Calculated properties

r2SCAN gives AuMoNb2 (P4/mmm) a states at Fermi level with spin-orbit coupling of 0.87 per eV per atom. r2SCAN predicts that Zr2FeIr9 (P4/mmm) has a states at Fermi level with spin-orbit coupling of 0.73 per eV per atom and a cohesive energy with spin-orbit coupling of 6.65 eV/atom. r2SCAN predicts that CuNi5Te8 (F-43m) has a states at Fermi level with spin-orbit coupling of 0.61 per eV per atom. r2SCAN gives Ir3Co3V2 (Pmmm) a states at Fermi level with spin-orbit coupling of 0.49 per eV per atom and a cohesive energy with spin-orbit coupling of 5.58 eV/atom. r2SCAN predicts that Ba2MgIr4Ge4 (Cmcm) has a states at Fermi level with spin-orbit coupling of 0.42 per eV per atom. r2SCAN gives PtPdZr6 (I4/mmm) a states at Fermi level with spin-orbit coupling of 0.71 per eV per atom. r2SCAN predicts that Ti2Fe2IrPtGa2 (P-4m2) has a states at Fermi level with spin-orbit coupling of 0.28 per eV per atom. r2SCAN gives Be9Mo2Hf (R-3m) a states at Fermi level with spin-orbit coupling of 0.09 per eV per atom. r2SCAN+rVV10 gives Bi4Pt3RhBa2 (P-4m2) a states at Fermi level with spin-orbit coupling of 0.57 per eV per atom. r2SCAN predicts that AlIr5Mg2B2 (P4/mbm) has a states at Fermi level with spin-orbit coupling of 0.26 per eV per atom and a cohesive energy with spin-orbit coupling of 5.78 eV/atom. r2SCAN predicts that VPt8Ga2 (C2/m) has a states at Fermi level with spin-orbit coupling of 0.77 per eV per atom. r2SCAN gives Au2Pd2Hf (C2/m) a states at Fermi level with spin-orbit coupling of 0.44 per eV per atom. r2SCAN+rVV10 gives Sn2SbSe (P4/mmm) a states at Fermi level with spin-orbit coupling of 0.39 per eV per atom. r2SCAN predicts that TaCrGe (Pnma) has a states at Fermi level with spin-orbit coupling of 0.20 per eV per atom. r2SCAN+rVV10 gives Y5Sb2 (C2/c) a states at Fermi level with spin-orbit coupling of 0.51 per eV per atom. r2SCAN+rVV10 predicts that Bi2La4SbP (P2/m) has a states at Fermi level with spin-orbit coupling of 0.14 per eV per atom.